{"formula": "Cu2Au3Al2", "sg": "C2/m", "xc": "r2SCAN meta-GGA", "volume per atom [Å^3/atom]": 15.2}
{"formula": "CsSrCl3", "sg": "P4/mbm", "xc": "PBEsol+D3(BJ)", "ΔE_f [eV per atom]": -2.66}
{"formula": "KTlS", "sg": "P3m1", "xc": "N12", "lowest q = 0 optical phonon frequency ν_opt (minus sign if imaginary) [1/cm]": 78.13, "mean electronic dielectric constant ε_∞": 5.268, "isotropically averaged refractive index n(λ → ∞)": 2.295, "n_e − n_o": -0.253}
{"formula": "Mg4Sn", "sg": "Imma", "xc": "r2SCAN meta-GGA", "reflectance at a wavelength of 450 nm [%]": 83, "reflectance at a wavelength of 550 nm [%]": 82, "reflectance at a wavelength of 633 nm [%]": 81, "reflectance at a wavelength of 650 nm [%]": 81}
{"formula": "Na2GeS3", "sg": "P21/c", "case": "evaluated at temperature T = 300 K", "xc": "r2SCAN meta-GGA", "lattice heat conductivity [W/m·K]": 1.0, "lattice thermal conductivity κ_l in the absence of isotopic disorder [W/m·K]": 1.0, "phonon thermal conductivity κ_ph in grains of size 100 nm [W/m·K]": 0.83, "thermal diffusivity due to phonons [mm²/s]": 0.63, "ρc_v [MJ/(m³ K)]": 1.61, "heat-capacity-weighted anharmonic linewidth-to-frequency ratio in percent": 6.0}
{"formula": "Bi7Ta3O18", "sg": "P1", "case": "antisite Ta on the Bi sublattice, Wyckoff site 1a, x = 0.62, y = 0.8, z = 0.62", "xc": "HSE06 hybrid DFT", "remark": "further charges may be stable", "transition level (0/2+) above E_v [eV]": 3.01, "transition level (0/2+) below E_c [eV]": 0.65}
{"formula": "LiFeSi2O6 pyroxene", "sg": "P21/c", "xc": "r2SCAN+U", "elastic stiffness constant C11 [GPa]": 218, "elastic stiffness constant C12 [GPa]": 81.7, "elastic stiffness constant C13 [GPa]": 39.3, "elastic stiffness constant C22 [GPa]": 170, "elastic stiffness constant C23 [GPa]": 44.9, "elastic stiffness constant C33 [GPa]": 160}
{"formula": "alpha-AgGaO2", "sg": "R-3m", "case": "C replacing O, equilibrated with the crystal's decomposition phases", "xc": "r2SCAN with HSE06 band edges", "remark": "further charges may be stable", "ΔH_f (E_F = E_VBM + E_g/2) [eV]": 8.67}
{"formula": "MgHfBr6", "sg": "P-31c", "xc": "r2SCAN+rVV10", "ρ [g/cm³]": 4.78, "decomposition energy (negative if stable) [meV per atom]": -13, "E_coh [eV per atom]": 3.81}
{"formula": "PdSb2F12", "sg": "P-1", "xc": "HSE06 hybrid DFT", "computed minimum direct band gap [eV]": 2.89, "computed band gap including spin-orbit coupling [eV]": 2.87, "computed direct gap E_g,dir with spin-orbit coupling included [eV]": 2.89}
{"formula": "Pb3Zr2TiO9", "sg": "Cm", "xc": "GW (G0W0@r2SCAN)", "computed VBM–CBM gap [eV]": 4.11}
{"formula": "YSi2(001) [I41/amd] on a NaCl(100) [Fm-3m] substrate", "xc": "r2SCAN+rVV10", "minimum atom–atom distance between film and substrate [Å]": 3.03, "dipole potential step across the interface [eV]": 0.619}
{"formula": "UH2I2Cl2", "sg": "C2/m", "xc": "r2SCAN+rVV10", "saturation magnetization [T]": 0.11}
{"formula": "FePdNi", "sg": "Ama2", "xc": "GGA-PBEsol", "electronic DOS in a window of about ±0.2 eV centered on the Fermi energy [states/eV per atom]": 0.810, "spin polarization near the Fermi level [%]": -65.29, "largest single-site spin moment (m_max) [μB]": 2.890, "structural energy difference relative to the Amm2 form [meV per atom]": 12.02}
{"formula": "Ba10MgCd", "sg": "I4/mmm", "xc": "MACE-MPA-0 (machine-learned potential)", "elastic modulus C44 [GPa]": 7.62, "Poisson's ratio (Voigt–Reuss–Hill average)": 0.264, "aggregate compressional wave velocity V_P [km/s]": 2.378, "polycrystalline transverse sound velocity [km/s]": 1.347, "Debye temperature from elastic wave velocities [K]": 117.2}
{"formula": "NaVSe2", "sg": "R-3m", "xc": "r2SCAN meta-GGA", "remark": "without LO-TO splitting", "highest phonon wavenumber at q = 0 (without LO–TO splitting) [1/cm]": 278}
{"formula": "BaWF7", "sg": "P21/m", "xc": "r2SCAN+U", "E_above_hull [meV per atom]": 0.0, "ρ [g/cm³]": 5.81}
{"formula": "Ti3MoC4", "sg": "R-3m", "xc": "r2SCAN meta-GGA", "absorption cross section per particle volume (C_abs/V) for a small sphere immersed in water, 400 to 700 nm [μm²/μm³]": 9.9, "absorption cross section per particle volume (C_abs/V) for a small sphere immersed in water, 700 to 1350 nm [μm²/μm³]": 6.7}
{"formula": "Y6Se3S2", "sg": "R-3m", "xc": "r2SCAN+rVV10", "remark": "metallic, and in good metals electrons carry most of the heat", "K/G": 2.01, "longitudinal speed of sound [km/s]": 5.07, "transverse wave speed c_T [km/s]": 2.77, "average acoustic velocity [km/s]": 3.09, "Debye temperature T_D [K]": 320, "minimum lattice contribution to the thermal conductivity [W/m·K]": 0.71}
{"formula": "Fm-3m BaS(100) on R-3m BaTiF6(10-10)", "xc": "r2SCAN+rVV10", "W_sep [J m-2]": 0.259, "minimum atom–atom distance between film and substrate [Å]": 2.75, "dipole potential step across the interface [eV]": -0.207}
{"formula": "CaPd5Bi2", "sg": "I4/mmm", "xc": "r2SCAN meta-GGA", "average Bader volume per Ca atom [Å³]": 12.4, "average Bader volume per Pd atom [Å³]": 19.6, "average Bader volume per Bi atom [Å³]": 21.8}
{"formula": "Bi-IV", "xc": "r2SCAN+rVV10", "maximum ρλ over the transport axes [×10⁻¹⁶ Ω m²]": 15.2}
{"formula": "ScZr2Si2", "sg": "P4/mbm", "xc": "r2SCAN meta-GGA", "remark": "metallic, and in good metals electrons carry most of the heat", "K/G": 1.40, "longitudinal speed of sound [km/s]": 6.99, "transverse wave speed c_T [km/s]": 4.23, "average acoustic velocity [km/s]": 4.68, "Debye temperature T_D [K]": 523, "minimum lattice contribution to the thermal conductivity [W/m·K]": 1.2}
{"formula": "KLiInBr3", "sg": "P21/m", "xc": "HSE06 hybrid DFT", "computed minimum direct band gap [eV]": 3.86, "computed band gap including spin-orbit coupling [eV]": 3.74}
{"formula": "La2Pd6SbP", "sg": "Pmmn", "xc": "r2SCAN meta-GGA", "average partial charge on lanthanum by Bader partitioning [e]": 1.68, "average partial charge on palladium by Bader partitioning [e]": -0.50, "average partial charge on antimony by Bader partitioning [e]": -0.12, "average partial charge on phosphorus by Bader partitioning [e]": -0.23}
{"formula": "KFeO3", "sg": "R-3", "xc": "r2SCAN meta-GGA", "largest single-site spin moment (m_max) [μB]": 2.512}
{"formula": "Cr2Al", "sg": "P-3m1", "case": "(10-11) surface", "xc": "r2SCAN+rVV10", "surface energy σ [J m-2]": 2.22}
{"formula": "Ba2SrWO6", "sg": "C2/m", "case": "K replacing Ba", "xc": "r2SCAN with HSE06 band edges", "number of unpaired electrons in the +1 charge state": 0.00, "number of unpaired electrons in the 0 charge state": 1, "number of unpaired electrons in the -1 charge state": 0.00}
{"formula": "Ba3ZnSe4", "sg": "R-3c", "case": "+1.6% uniaxial strain along [0001], other dimensions held", "xc": "r2SCAN meta-GGA", "average distance from each atom to its closest neighbor [Å]": 2.861, "smallest first-neighbour distance of barium [Å]": 3.359, "first-shell Ba bond distance (max.) [Å]": 3.425}
{"formula": "Mg3WO6", "sg": "R-3", "case": "Mn replacing Mg, at the defect's most favorable μ limit", "xc": "r2SCAN with HSE06 band edges", "remark": "further charges may be stable", "ΔH_f (E_F = E_VBM + E_g/2) [eV]": -0.37}
{"formula": "CaPdAu", "sg": "C2/m", "case": "neutral vacant Ca site, supercell of 36 atoms", "xc": "HSE06 hybrid DFT", "electronic DOS in a window of about ±0.4 eV centered on the Fermi energy [states/eV per atom]": 0.288}
{"formula": "K3Ag3As2", "sg": "R-3m", "xc": "r2SCAN+rVV10", "effective mass of electrons [m0]": 0.29}